Computed values

| Crystal | Symmetry | Functional | Result |
|---|---|---|---|
| Y3ZnCd2In6 | C2/m | r²SCAN | cell volume (Z = 2) 562.2 Å³ |
| Zr$_{2}$C (dizirconium carbide) | R$\bar{3}$m | r2SCAN+rVV10 | cell volume (hexagonal axes, 9 atoms) 154.7 Å³ |
| Zr4AlGa | I422 | r²SCAN | cell volume 247.9 Å³; number of formula units Z 2 |
| SrHfAs6 | Cm | PET-MAD-S 1.6 (machine-learned potential) | cell volume 361.9 Å³; number of atoms in the cell 16 |
| YCdCr2O8 | I-4m2 | r2SCAN+U | cell volume (Z = 2) 315.4 Å³; volume per atom 13.14 Å³ |
| ZnGa$_{2}$Se$_{4}$ (zinc gallium selenide) | Cm | rev-vdW-DF2 | cell volume 331.7 Å³; number of formula units Z 2 |
| C5H10N7NaO2 | P-1 | r2SCAN+rVV10 | cell volume 453.5 Å³; number of atoms in the cell 50 |
| Ba2SrPbO | P4/mmm | PET-MAD-S 1.6 (machine-learned potential) | cell volume (5 atoms) 156.1 Å³; volume per atom 31.22 Å³ |
| Ba2YTaS6 | Fm-3m | r2SCAN+rVV10 | cell volume (Z = 4) 1021 Å³; volume per atom 25.53 Å³ |
| N$_{3}$Nb$_{2}$Ti | P$\bar{3}$m1 | PBEsol | cell volume 60.60 Å³; number of formula units Z 1; volume per atom 10.10 Å³ |
| MgLi5P | P4/mmm | PET-OMat-S (machine-learned potential) | cell volume 129.3 Å³; number of atoms in the cell 7 |
| Li5Al4 | P-3m1 | r²SCAN | cell volume 144.2 Å³; number of atoms in the cell 9 |
| ClH$_{2}$HgN | Pmma | r2SCAN+D3(BJ) | cell volume (10 atoms) 150.1 Å³ |
| PV$_{3}$ | Pm$\bar{3}$n | PET-MAD-S 1.6 (machine-learned potential) | cell volume 96.79 Å³; number of formula units Z 2 |
| Sn4SSe3 | Pmmm | PET-MAD-S 1.6 (machine-learned potential) | cell volume 214.1 Å³; number of formula units Z 1; volume per atom 26.76 Å³ |
| CuIrNbPt | Pmmm | HSE06 | cell volume 58.27 Å³; number of atoms in the cell 4; volume per atom 14.57 Å³ |